First-principles data

crystal  symmetry  system  theory  remark  result
Mg₆GeO₈  #225  hydrogen at an interstitial site (Hᵢ)  r2SCAN with HSE06 band edges  further charges may be stable  (+/-) CTL above the VBM 5.18 eV; (+/-) CTL below the CBM 1.00 eV
hexagonal YO₃H₃  -  fluorine replacing oxygen (F_O)  HSE06  -  (+/-) CTL above the VBM 3.66 eV; (+/-) CTL below the CBM 1.89 eV
w-AlN  -  carbon–boron complex (C_N–B_Al)  PBE0  B_Al–C_N(+5) has rearranged away from the named sites; B_Al–C_N(+5) may not be converged; B_Al–C_N(+3) has rearranged away from the named sites  (5+/3+) CTL above the VBM 0.87 eV
SnZn₂SiN₄  #31  vacant tin site (Va_Sn)  r2SCAN with HSE06 band edges  -  (3+/2+) CTL above the VBM 0.74 eV; (3+/2+) CTL below the CBM 1.81 eV; (-/2-) CTL above the VBM 1.67 eV; (-/2-) CTL below the CBM 0.88 eV
GaAgTe₂  #122  gallium-on-tellurium antisite defect (Ga_Te)  r2SCAN+rVV10 with HSE06 band edges  further charges may be stable  (0/-) CTL above the VBM 0.49 eV; (0/-) CTL below the CBM 0.75 eV
As₂SeS₂  #14  fluorine replacing selenium (F_Se)  r2SCAN+rVV10 with HSE06 band edges  -  (+/0) CTL above the VBM 1.02 eV; (+/0) CTL below the CBM 0.77 eV; (0/-) CTL above the VBM 1.28 eV; (0/-) CTL below the CBM 0.51 eV
Ga₂CuAgTe₂Se₂  #5  magnesium replacing gallium (Mg_Ga), site 2b at 0 0.27 0.5  HSE06  -  (0/-) CTL above the VBM 0.04 eV; (0/-) CTL below the CBM 1.15 eV
chalcopyrite ZnGeP₂  -  hydrogen at an interstitial site (Hᵢ)  DD-RSH-CAM  -  (+/-) CTL above the VBM 1.38 eV; (+/-) CTL below the CBM 0.53 eV
ZnCu₂GeTe₃S  #8  vacant copper site (Va_Cu)  r2SCAN+rVV10 with HSE06 band edges  -  (0/-) CTL above the VBM 0.05 eV; (0/-) CTL below the CBM 0.44 eV
hexagonal La₂O₃  -  vacancy–aluminum complex (Va_La–Al_La)  HSE06  the host may rearrange around Al_La–v_La(0); the host may rearrange around Al_La–v_La(-1); Al_La–v_La can rearrange into a lower defect  (0/-) CTL above the VBM 1.15 eV; (0/-) CTL below the CBM 4.16 eV
PtS  P42/mmc  interstitial Pt  r2SCAN with HSE06 band edges  further charges may be stable  (2+/+) CTL above the VBM 0.46 eV; (2+/+) CTL below the CBM 1.20 eV; (+/0) CTL above the VBM 1.06 eV; (+/0) CTL below the CBM 0.59 eV
MgO  Fm-3m  Ga on Mg's site next to N on O's site  r2SCAN  Ga_Mg–N_O(+4) may not be converged  (4+/2+) CTL above the VBM -1.03 eV
GaLaOS₂  #57  nitrogen replacing oxygen (N_O)  HSE06  further charges may be stable  (0/-) CTL above the VBM 0.37 eV; (0/-) CTL below the CBM 2.67 eV
Y₂Ba₂O₅  #12  hydrogen at an interstitial site (Hᵢ)  r2SCAN with HSE06 band edges  -  (+/-) CTL above the VBM 3.00 eV; (+/-) CTL below the CBM 1.35 eV
Y₂CaS₄  #62  native calcium interstitial (Caᵢ)  HSE06  further charges may be stable  (2+/+) CTL above the VBM 2.34 eV; (2+/+) CTL below the CBM 0.13 eV; (+/0) CTL above the VBM 2.43 eV; (+/0) CTL below the CBM 0.03 eV
β-Ga₂O₃  #12  beryllium–beryllium complex (Be_Ga–Be_Ga)  HSE06  -  (0/-) CTL above the VBM 1.17 eV; (0/-) CTL below the CBM 3.01 eV; (-/2-) CTL above the VBM 1.60 eV; (-/2-) CTL below the CBM 2.59 eV
monoclinic TaRbO₃  -  molybdenum replacing tantalum (Mo_Ta), site 4i at 0.26 0 0.7  r2SCAN with HSE06 band edges  -  (+/0) CTL above the VBM 3.20 eV; (+/0) CTL below the CBM 1.93 eV; (0/-) CTL above the VBM 4.21 eV; (0/-) CTL below the CBM 0.92 eV
CuAu-I ordered In₀.₅Ga₀.₅As  #115  native gallium interstitial (Gaᵢ)  r2SCAN+rVV10 with HSE06 band edges  further charges may be stable  (2+/+) CTL above the VBM 0.03 eV; (2+/+) CTL below the CBM 0.68 eV; (+/0) CTL above the VBM 0.70 eV; (+/0) CTL below the CBM 0.00 eV
NbAlBa₂O₆  #225  fluorine replacing oxygen (F_O)  r2SCAN with HSE06 band edges  further charges may be stable  (+/0) CTL above the VBM 3.64 eV
SrSiN2  P21/c  O on N's site, site 4e at 0.29 0.09 0.92  r2SCAN with HSE06 band edges  -  (+/-) CTL above the VBM 3.09 eV; (+/-) CTL below the CBM 0.98 eV
antifluorite Na2Se  Fm-3m  V on Na's site  HSE06  -  (2+/+) CTL above the VBM 0.95 eV; (2+/+) CTL below the CBM 2.09 eV; (+/0) CTL above the VBM 2.93 eV; (+/0) CTL below the CBM 0.11 eV
alpha-Sr₃P₂O₈  -  vacant oxygen site (Va_O), site 18h at 0.16 0.84 0.57  DD-RSH-CAM  further charges may be stable  (2+/0) CTL above the VBM 4.84 eV; (2+/0) CTL below the CBM 4.74 eV
ordered Mg₀.₅Cd₀.₅Te  #26  vacant cadmium site (Va_Cd)  r2SCAN+rVV10 with HSE06 band edges  further charges may be stable  (-/2-) CTL above the VBM 1.12 eV; (-/2-) CTL below the CBM 1.29 eV
MgCaSrSbAs  #36  vacant magnesium site (Va_Mg)  r2SCAN+rVV10 with HSE06 band edges  -  (4+/3+) CTL above the VBM 0.00 eV; (4+/3+) CTL below the CBM 1.56 eV; (-/2-) CTL above the VBM 0.21 eV; (-/2-) CTL below the CBM 1.35 eV
vysotskite (PdS)  #84  copper at an interstitial site (Cuᵢ)  HSE06  -  (+/0) CTL above the VBM 0.83 eV; (+/0) CTL below the CBM 0.02 eV
HfAgCsTe₃  #11  vacant cesium site (Va_Cs)  HSE06  -  (0/-) CTL above the VBM 0.03 eV; (0/-) CTL below the CBM 0.74 eV
4H-SiC  P63mc  Ge on Si's site next to a vacancy of Si  r2SCAN  Ge_Si–v_Si(0) can rearrange into a lower defect; Ge_Si–v_Si can rearrange into a lower defect  (0/-) CTL above the VBM 0.92 eV
PdLi₂O₂  #71  fluorine replacing oxygen (F_O)  r2SCAN with HSE06 band edges  -  (+/0) CTL above the VBM 1.67 eV; (+/0) CTL below the CBM 1.52 eV; (0/-) CTL above the VBM 2.27 eV; (0/-) CTL below the CBM 0.93 eV
Cu2InAlTe4  I-42m  In vacancy  r2SCAN+rVV10 with HSE06 band edges  further charges may be stable  (0/-) CTL above the VBM 0.06 eV; (0/-) CTL below the CBM 1.14 eV; (-/2-) CTL above the VBM 0.37 eV; (-/2-) CTL below the CBM 0.82 eV; (2-/3-) CTL above the VBM 0.69 eV; (2-/3-) CTL below the CBM 0.50 eV
Au3NbTe4  P-43m  Sb on Te's site  r2SCAN+rVV10 with HSE06 band edges  -  (0/-) CTL above the VBM 0.13 eV; (0/-) CTL below the CBM 1.45 eV
Hf₂Na₅F₁₃  #12  vacant sodium site (Va_Na), site 4i at 0.16 0 0.43  HSE06  further charges may be stable  (0/-) CTL above the VBM 1.14 eV; (0/-) CTL below the CBM 7.88 eV
ErNaS₂  #166  chlorine replacing sulfur (Cl_S)  r2SCAN with HSE06 band edges  further charges may be stable; 4f levels left out  (+/0) CTL above the VBM 3.20 eV; (+/0) CTL below the CBM 0.05 eV